Simulation summary

With HSE06, we obtain for C2H3AgN6O2 [P21/c] a computed E_g (monolayer) of 3.95 eV.
With HSE06, we obtain for AlGeSe [R-3m] a computed E_g (monolayer) of 1.57 eV.
With HSE06, we obtain for Pb(PF6)2 [P-4m2] a computed E_g (monolayer) of 8.10 eV.
Calculations on In2S3 [C2/m] with HSE06 yield a computed E_g (monolayer) of 2.22 eV.
With HSE06, we obtain for LaIBrF [R3m] a computed E_g (monolayer) of 4.05 eV.
Calculations on C4H6CdN8S2 [P21/c] with r2SCAN+rVV10 yield a computed E_g (monolayer) of 3.51 eV and a computed E_g,dir (monolayer) of 3.57 eV.
Calculations on Pd2PtTe6 [C2/m] with HSE06 yield a computed E_g (monolayer) of 0.57 eV.
With HSE06, we obtain for NiSeO3 [C2/m] a computed E_g (monolayer) of 4.61 eV.